First-principles data

Q: What does PBEsol+DMFT give for tetragonal Al8HfMn4Sc in P4/mmm?
A: The Sommerfeld coefficient is 105.92 mJ/(mol K²).

Q: What does r2SCAN+rVV10 give for orthorhombic Fr2PtSb in Amm2?
A: The E_hull is 24 meV per atom, the electronic density of states at the Fermi level N(EF) is 0.27 per eV per atom, the unrenormalised electronic heat capacity coefficient is 2.56 mJ/(mol K²), the mass per unit volume is 7.66 g/cm³ and the DFT+SOC formation energy is -0.423 eV atom⁻¹.

Task: estimate the DFT-r2SCAN result for Sr2NiPtAl4 in Amm2.
Answer: E_hull 16 meV per atom, cohesive energy 4.20 eV atom⁻¹, electronic density of states at the Fermi level N(EF) 0.47 per eV per atom, unrenormalised electronic heat capacity coefficient 8.80 mJ/(mol K²), mass per unit volume 5.15 g/cm³ and DFT+SOC formation energy -0.660 eV atom⁻¹

Task: estimate the PET-MAD, harmonic, at constant volume, on a structure that the potential relaxed and DFT didn't result for tetragonal Ba4CaGe in P4/nmm.
Answer: harmonic vibrational heat capacity at T = 298 K using a machine-learning force field (MLFF) 147.0 J/(mol K)

Q: What does DFT-r2SCAN give for EuNiIn2 in Cmcm?
A: The E_hull is 30 meV per atom, the cohesive energy is 3.36 eV atom⁻¹, the electronic density of states at the Fermi level N(EF) is 0.72 per eV per atom, the unrenormalised electronic heat capacity coefficient is 6.76 mJ/(mol K²) and the mass per unit volume is 8.26 g/cm³.

Task: estimate the DFT-r2SCAN result for orthorhombic Pd3Pt3Sn2 in Pmmm.
Answer: E_hull 0.0 meV per atom, cohesive energy 4.95 eV atom⁻¹, electronic density of states at the Fermi level N(EF) 0.22 per eV per atom, unrenormalised electronic heat capacity coefficient 4.16 mJ/(mol K²), mass per unit volume 14.69 g/cm³ and DFT+SOC formation energy -0.439 eV atom⁻¹

Task: estimate the r2SCAN+rVV10 result for hexagonal Bi2Ca6Si in P-62m.
Answer: E_hull 57 meV per atom, cohesive energy 3.33 eV atom⁻¹, electronic density of states at the Fermi level N(EF) 0.55 per eV per atom, unrenormalised electronic heat capacity coefficient 11.70 mJ/(mol K²), mass per unit volume 4.12 g/cm³ and DFT+SOC formation energy -0.738 eV atom⁻¹

Q: What does PBEsol+DMFT give for rhombohedral CoNb4NiW2 in R-3m (-1% (0001) biaxial strain) (remark: doubtful: differences from other cells or methods may come from unequal k-meshes, smearings or other settings)?
A: The Sommerfeld coefficient is 30.688 mJ/(mol K²).

Task: estimate the r2SCAN+U+rVV10 result for trigonal Br6HfV in P-31m.
Answer: CV,m at 50 K 88.8 J/(mol K), CV,m at 100 K 148.0 J/(mol K), CV,m at 200 K 183.2 J/(mol K), CV,m at 298 K 192.0 J/(mol K), CV,m at 600 K 197.6 J/(mol K) and CV,m at 1000 K 199.2 J/(mol K)

Task: estimate the DFT-r2SCAN result for orthorhombic MoRu5V2 in Fmm2.
Answer: E_hull 95 meV per atom, cohesive energy 5.92 eV atom⁻¹, electronic density of states at the Fermi level N(EF) 0.89 per eV per atom, unrenormalised electronic heat capacity coefficient 16.88 mJ/(mol K²) and mass per unit volume 10.57 g/cm³

Q: What does r2SCAN+rVV10 give for Tl3BiSe4 in R-3m?
A: The E_hull is 19 meV per atom, the cohesive energy is 2.97 eV atom⁻¹, the electronic density of states at the Fermi level N(EF) is 0.03 per eV per atom, the unrenormalised electronic heat capacity coefficient is 0.48 mJ/(mol K²), the mass per unit volume is 8.31 g/cm³ and the DFT+SOC formation energy is -0.346 eV atom⁻¹.

Q: What does ab initio molecular dynamics (r2SCAN, at a learned potential's melting point) give for orthorhombic IrZnZr in Cmcm?
A: The enthalpy of fusion from ab initio molecular dynamics is 90.9 kJ/mol, the relative volume change upon fusion is 4.3 %, the volume of the solid at the calculated melting point from ab initio molecular dynamics is 17.95 A^3/atom, the AIMD liquid density at the calculated melting point is 10.31 g/cm³, the mean atomic D_liq at the calculated Tm (ab initio MD) is 1.0 10⁻⁵ cm²/s and the AIMD density of states at the Fermi level of the liquid at the calculated melting point is 0.61 per eV and atom.

Q: What does DFT-r2SCAN give for tetragonal Pd4Se in P-421c?
A: The Cp(300 K) is 126.0 J/(mol K), the specific heat c at T = 300 K is 0.250 J/(g K) and the electronic part of the specific heat is 1.5 J/(mol K).
When it is measured, the heat capacity is 32.75 cal/(mol K) (298.15 K, adiabatic calorimetry).

Q: What does DFT-r2SCAN give for tetragonal BeCd3S4 in I-42m?
A: The CV,m at 50 K is 55.2 J/(mol K), the CV,m at 100 K is 102.4 J/(mol K), the CV,m at 200 K is 156.8 J/(mol K), the CV,m at 298 K is 176.8 J/(mol K), the CV,m at 600 K is 193.6 J/(mol K) and the CV,m at 1000 K is 197.6 J/(mol K).

Q: What does DFT-r2SCAN give for orthorhombic InMg5Y6 in Cmmm?
A: The E_hull is 0.0 meV per atom, the cohesive energy is 3.19 eV atom⁻¹, the electronic density of states at the Fermi level N(EF) is 1.04 per eV per atom, the unrenormalised electronic heat capacity coefficient is 29.4 mJ/(mol K²) and the mass per unit volume is 3.89 g/cm³.

Task: estimate the DFT-r2SCAN result for orthorhombic Cr4Ge5Sc2 in Ibam.
Answer: cohesive energy 4.13 eV atom⁻¹, electronic density of states at the Fermi level N(EF) 0.43 per eV per atom, unrenormalised electronic heat capacity coefficient 11.1 mJ/(mol K²) and mass per unit volume 6.29 g/cm³

Q: What does DFT-r2SCAN give for Sr2PtZn4Ga3 in P-4m2?
A: The E_hull is 65 meV per atom, the cohesive energy is 2.83 eV atom⁻¹, the electronic density of states at the Fermi level N(EF) is 0.35 per eV per atom, the unrenormalised electronic heat capacity coefficient is 8.3 mJ/(mol K²), the mass per unit volume is 7.00 g/cm³ and the DFT+SOC formation energy is -0.458 eV atom⁻¹.

Q: What does DFT-r2SCAN give for Ti6MnGa3 in P21/m?
A: The E_hull is 71 meV per atom, the cohesive energy is 4.34 eV atom⁻¹, the electronic density of states at the Fermi level N(EF) is 0.50 per eV per atom, the unrenormalised electronic heat capacity coefficient is 11.8 mJ/(mol K²) and the mass per unit volume is 5.96 g/cm³.

Q: What does r2SCAN+rVV10 give for Sr2MnInSe5 in Cmc21?
A: The E_hull is 73 meV per atom, the cohesive energy is 4.02 eV atom⁻¹, the electronic density of states at the Fermi level N(EF) is 0.25 per eV per atom, the unrenormalised electronic heat capacity coefficient is 5.40 mJ/(mol K²) and the mass per unit volume is 5.15 g/cm³.

Q: What does DFT-r2SCAN give for Mg2NiZn3 in R-3m?
A: The E_hull is 0.0 meV per atom, the cohesive energy is 2.33 eV atom⁻¹, the electronic density of states at the Fermi level N(EF) is 0.29 per eV per atom, the unrenormalised electronic heat capacity coefficient is 4.14 mJ/(mol K²) and the mass per unit volume is 5.62 g/cm³.

Q: What does PBEsol+DMFT give for orthorhombic SnTaV2 in Cmcm?
A: The Sommerfeld coefficient is 11.120 mJ/(mol K²).

Task: estimate the PBEsol+DMFT result for orthorhombic MoTi in Cmme.
Answer: Sommerfeld coefficient 7.866 mJ/(mol K²)

Q: What does DFT-r2SCAN give for orthorhombic AlMg14O16Zn in Pmmm?
A: The E_hull is 110 meV per atom, the cohesive energy is 5.14 eV atom⁻¹, the electronic density of states at the Fermi level N(EF) is 0.019 per eV per atom, the unrenormalised electronic heat capacity coefficient is 1.6 mJ/(mol K²) and the mass per unit volume is 3.78 g/cm³.

Q: What does PET-MAD, harmonic, on a structure that the potential relaxed and DFT didn't give for orthorhombic Au3O6Y in Pmmn?
A: The upper edge divided by lower edge of the lowest-frequency gap in the phonon spectrum computed with a machine-learning force field (1 without a gap) is 1.06, the EZP (ML potential) is 63.7 meV per atom and the S_vib (298 K, MLIP) is 220 J/(mol K).

Task: estimate the DFT-r2SCAN result for monoclinic Fe2PS3 in Pm.
Answer: E_hull 26 meV per atom, cohesive energy 4.08 eV atom⁻¹, electronic density of states at the Fermi level N(EF) 0.10 per eV per atom, unrenormalised electronic heat capacity coefficient 1.38 mJ/(mol K²) and mass per unit volume 4.87 g/cm³

Task: estimate the r2SCAN+DMFT at 600 K with a fixed double counting result for trigonal Be8Co2MgSi in P3m1 (double counting: fixed, bands: r2scan, kelvin: 600).
Answer: DMFT magnetic-ion character of the band-edge states (lesser of the two edge values, 0 if there is no gap or a broad band defines it) 0.00 % and electronic heat capacity coefficient by DMFT 1 mJ/(mol K²)

Q: What does PBEsol+DMFT give for TaNi2 in Fmmm?
A: The Sommerfeld coefficient is 3.336 mJ/(mol K²).

Q: What does PBEsol+DMFT give for Ru2Rh2Co in Immm?
A: The Sommerfeld coefficient is 23.050 mJ/(mol K²).

Task: estimate the PET-OMAD-S (machine-learned potential) result for CuInTeS in Cc.
Answer: linear CTE α_avg (300 K) 6.991 ×10⁻⁶ K⁻¹, Grüneisen γ(300 K) 0.773, CP(T = 300 K) 94.80 J/(mol K) and third-law entropy at 298.15 K 156.44 J/(mol K)

Task: estimate the DFT-r2SCAN result for orthorhombic Au4La2Pt3 in Fmmm.
Answer: E_hull 3 meV per atom, cohesive energy 5.13 eV atom⁻¹, electronic density of states at the Fermi level N(EF) 0.40 per eV per atom, unrenormalised electronic heat capacity coefficient 8.37 mJ/(mol K²), mass per unit volume 15.19 g/cm³ and DFT+SOC formation energy -0.828 eV atom⁻¹

Task: estimate the DFT-r2SCAN result for monoclinic AsCu2P3Si2 in C2.
Answer: S_vib at 50 K 18.4 J/(mol K), S_vib at 100 K 60.8 J/(mol K), S_vib at 200 K 143.2 J/(mol K), S_vib at 298 K 207.2 J/(mol K), S_vib at 600 K 336.0 J/(mol K) and S_vib at 1000 K 436.0 J/(mol K)

Task: estimate the PBEsol+DMFT result for cubic Co11Si5 in Pm-3m.
Answer: Sommerfeld coefficient 289.9 mJ/(mol K²)